ordered Si$_{0.375}$Ge$_{0.625}$ (P-43m) | TPSS (remark: doubtful: it includes the strain energy of another functional's geometry) | formation energy 0.04 eV per atom